Calculated properties

Task: estimate the BEEF-vdW result for Zr₂HfBa₃As₆ (#12).
Answer: V/N 27.2 Å^3/atom

Task: estimate the DFT-PBEsol result for YScN₂ (#25) (remark: doubtful).
Answer: min. optical phonon freq. at Γ (imag. as negative) 78.97 cm^-1

Task: estimate the r²SCAN+U+rVV10 result for Sn2VI6 (C2/m).
Answer: energy above hull (E_hull) 20 meV/atom, mass per unit volume 5.04 g/cm^3 and ΔH_f (incl. SOC) -0.567 eV atom⁻¹

Task: estimate the PBE0 result for chalcopyrite MgGeAs₂.
Answer: calculated width of the largest electronic gap close to E_F 2.064 eV and calculated HOMO-LUMO gap 2.064 eV

Task: estimate the WC result for a neutral vacant Na site (9-fold site) in CdNa₄As₂ (#166) (28-site supercell, all Δμ = 0 relative to the elemental phases) (remark: doubtful: it includes the strain energy of another functional's geometry).
Answer: formation enthalpy 1.75 eV

Q: What does DFT (r2SCAN) give for NiNb₂Se₄ (#12)?
A: The bulk resistivity times mean free path along the axis where the product is largest is 73.3 ×10⁻¹⁶ Ω m².

Task: estimate the DFT (r2SCAN) result for USiSe (#139).
Answer: imaginary dielectric function ε_2 (interband only) at 0.5 eV 38, imaginary dielectric function ε_2 (interband only) at 0.75 eV 16, imaginary dielectric function ε_2 (interband only) at 1 eV 13, imaginary dielectric function ε_2 (interband only) at 1.25 eV 12, imaginary dielectric function ε_2 (interband only) at 1.5 eV 13 and imaginary dielectric function ε_2 (interband only) at 2 eV 12

Q: What does hybrid DFT (HSE06) give for C₃₀H₃₀N₂O₁₆Tm₂ (#2) (remark: 4f levels left out)?
A: The calculated minimum vertical gap between the valence and conduction bands is 4.41 eV.

Task: estimate the DFT (r2SCAN) result for GeTa₃S₆ (#193).
Answer: bulk elastic modulus 74 GPa

Task: estimate the r²SCAN+U result for In₃Mn₅O₁₂ (#1).
Answer: shear modulus of elasticity 70.9 GPa, Young's modulus 187 GPa, Poisson's ratio ν 0.32, mass per unit volume 6.34 g/cm^3, B 165 GPa and universal anisotropy index A^U 0.44

Task: estimate the DFT (r2SCAN) result for Rh₃VTi₄ (#139).
Answer: relative increase in electrical resistivity with temperature at 300 K 0.38 % per K, resistivity ρ at T = 77 K 3.7 μΩ·cm, 8 nm wire resistivity at 300 K along the best of three axes 55 μΩ·cm, current-weighted electron mean free path at 300 K 11 nm, τ_Drude (300 K) 27 fs and electronic heat conductivity λ_e at 300 K by the Wiedemann–Franz–Lorenz law 24 W/m·K

Q: What does DFT (r2SCAN) give for Sr₂GeO₄ (#11)?
A: The bulk elastic modulus is 63 GPa.